First-principles data

Zr2RhAu6 (space group C2/m), (001) surface, 12.5 Å film by DFT-r2SCAN => surface energy 1.56 J m-2
NdFeRu (space group Imma), (011) face by r2SCAN+rVV10 => surface energy 1.80 J m-2
Ga5PAs3Sb (space group Imm2), (010) face, d_slab = 6.1 Å by SCAN+rVV10 (remark: doubtful: it includes the strain energy of another functional's geometry) => surface energy 0.83 J m-2
Fe2Nb2O7 (space group C2/m), (010) face, d_slab = 4.0 Å by DFT-PBEsol => surface energy 0.51 J m-2
In3AsSSe2 (space group Pmn21), (100) face, d_slab = 6.2 Å by SevenNet-l3i5 (machine-learned potential) => surface energy 0.36 J m-2
KCd4Ga5S12 (space group P1), (001) surface by r2SCAN+rVV10 => surface energy 0.56 J m-2
MnFeB2 (space group I41md), (112) face by DFT-r2SCAN => surface energy 2.23 J m-2
HgZn4S2Te3 (space group Cm), (010) face, d_slab = 8.3 Å by vdW-DF3-opt1 (remark: doubtful: it includes the strain energy of another functional's geometry) => surface energy 0.35 J m-2
Ag2Al (space group P21/m), (010) surface, 6.0 Å film by DFT-r2SCAN => surface energy 1.02 J m-2
Mg2AgGaS4 (space group I-42m), (100) face, d_slab = 11.4 Å by SevenNet-0 (machine-learned potential) => surface energy 0.81 J m-2
Mn12Ge5 (space group R32), (12-32) surface by DFT-r2SCAN => surface energy 1.32 J m-2
CaYMnC2 (space group Pnma), (111) surface by DFT-r2SCAN => surface energy 1.21 J m-2